compound & symmetry & method & Re(ε) at 633 nm & imaginary relative permittivity (2nk) at 633 nm \\
\hline
Zr₅YN₆ & No. 12 & r²SCAN & -11 & 1.2 \\
Y2Ag3Zn & Fmmm & r²SCAN & -13 & 10 \\
CuRhMg₅ & No. 63 & r²SCAN & -9.5 & 14 \\
Al₃IrSc₄ & No. 47 & r²SCAN & 4.3 & 27 \\
CuHf₂ & No. 12 & r²SCAN & -4.4 & 23 \\
AlCuPtSc & No. 216 & r²SCAN & -8.7 & 10 \\
Ni₂NdP₂ & No. 139 & r²SCAN & 1.1 & 15 \\
Rh₂FeMgC & No. 123 & r²SCAN & 4.1 & 19 \\
WCrNiIr & Pmmm & r²SCAN & 4.9 & 43 \\
Au₂Y₃Ge₄ & No. 12 & r²SCAN & 1.3 & 20 \\
CuHfSnS3 & Pmma & r2SCAN+rVV10 & 8.4 & 5.7 \\
TaYN₂ & No. 166 & r²SCAN & -15 & 8.0 \\